DFT results

Formula, Symmetry, Functional, Result
Rh4Ir3Cu, "C2/m, #12", DFT (r2SCAN), N_4d(E_F) of Rh in states/(eV·Rh atom) 0.75; N_5d(E_F) of Ir in states/(eV·Ir atom) 0.79; N_3d(E_F) of Cu in states/(eV·Cu atom) 0.28
ThCu4Si3, "P4/mmm, #123", DFT (r2SCAN), N_6d(E_F) of Th in states/(eV·Th atom) 0.34; N_5f(E_F) of Th in states/(eV·Th atom) 0.24; N_3d(E_F) of Cu in states/(eV·Cu atom) 0.097; N_3p(E_F) of Si in states/(eV·Si atom) 0.26
CaPdGe, "Pnma, #62", DFT (r2SCAN), N_3d(E_F) of Ca in states/(eV·Ca atom) 0.33; N_4d(E_F) of Pd in states/(eV·Pd atom) 0.27; N_4s(E_F) of Ge in states/(eV·Ge atom) 0.040; N_4p(E_F) of Ge in states/(eV·Ge atom) 0.70
Sc4NIBr4, "C2/m, #12", r²SCAN+rVV10, N_3d(E_F) of Sc in states/(eV·Sc atom) 0.23; N_2p(E_F) of N in states/(eV·N atom) 0.008; N_5p(E_F) of I in states/(eV·I atom) 0.013; N_4p(E_F) of Br in states/(eV·Br atom) 0.007
SrZnGa2, "Pnma, #62", DFT (r2SCAN), N_4d(E_F) of Sr in states/(eV·Sr atom) 0.39; N_3d(E_F) of Zn in states/(eV·Zn atom) 0.012; N_4s(E_F) of Ga in states/(eV·Ga atom) 0.029; N_4p(E_F) of Ga in states/(eV·Ga atom) 0.45
Y2PdCu, "P4/mmm, #123", DFT (r2SCAN), N_4d(E_F) of Y in states/(eV·Y atom) 0.83; N_4d(E_F) of Pd in states/(eV·Pd atom) 0.19; N_3d(E_F) of Cu in states/(eV·Cu atom) 0.13
SrScAu2, "Fm-3m, #225", DFT (r2SCAN), N_4d(E_F) of Sr in states/(eV·Sr atom) 0.64; N_3d(E_F) of Sc in states/(eV·Sc atom) 1.33; N_5d(E_F) of Au in states/(eV·Au atom) 0.11
CeFe9Si4, "I4/mcm, #140", DFT (r2SCAN), N_5d(E_F) of Ce in states/(eV·Ce atom) 0.62; N_4f(E_F) of Ce in states/(eV·Ce atom) 2.26; N_3d(E_F) of Fe in states/(eV·Fe atom) 0.60; N_3p(E_F) of Si in states/(eV·Si atom) 0.38
LaPdCuAl, "R3m, #160", DFT (r2SCAN), N_5d(E_F) of La in states/(eV·La atom) 0.95; N_4f(E_F) of La in states/(eV·La atom) 0.098; N_4d(E_F) of Pd in states/(eV·Pd atom) 0.24; N_3d(E_F) of Cu in states/(eV·Cu atom) 0.13; N_3p(E_F) of Al in states/(eV·Al atom) 0.80
rhombohedral Cr2Se3, R-3, DFT (r2SCAN), N_3d(E_F) of Cr in states/(eV·Cr atom) 0.019; N_4p(E_F) of Se in states/(eV·Se atom) 0.037
LaNb2Fe9, "R-3m, #166", DFT (r2SCAN), N_5d(E_F) of La in states/(eV·La atom) 0.34; N_4f(E_F) of La in states/(eV·La atom) 0.053; N_4d(E_F) of Nb in states/(eV·Nb atom) 1.12; N_3d(E_F) of Fe in states/(eV·Fe atom) 0.55
Ho2RhGe2, C2/m, DFT (r2SCAN), N_5d(E_F) of Ho in states/(eV·Ho atom) 0.48; N_4d(E_F) of Rh in states/(eV·Rh atom) 0.40; N_4s(E_F) of Ge in states/(eV·Ge atom) 0.012; N_4p(E_F) of Ge in states/(eV·Ge atom) 0.22